First-principles data

tetragonal MnCo4Fe4 in I4/mmm, #139 by PBEsol (remark: doubtful) => transverse elastic wave velocity in the polycrystal 4.012 km s⁻¹, θ_D from elastic constants 606.9 K
monoclinic MnRuRh2Ga2 in Cm, #8 by SevenNet-l3i5 (machine-learned potential) => transverse elastic wave velocity in the polycrystal 2.215 km s⁻¹, θ_D from elastic constants 310.2 K
triclinic PbB2ZrS5O in P1, #1 by PBEsol => transverse elastic wave velocity in the polycrystal 2.115 km s⁻¹, θ_D from elastic constants 260.3 K
tetragonal CsRbInGaO4 in I-4, #82 by PBEsol => transverse elastic wave velocity in the polycrystal 1.912 km s⁻¹, θ_D from elastic constants 242.5 K